We ran r2SCAN + SOC on La5As4N (I4) and found that its valence-band spin-orbit splitting ΔSO is 0.23 eV, its valence-band spin splitting is 0.00 meV, its linear-in-k valence-band spin-splitting parameter is 0.06 eV Å, its spin-orbit-induced spin splitting in the conduction band is 0.00 meV and its linear spin-splitting coefficient of the conduction band is 0.07 eV Å.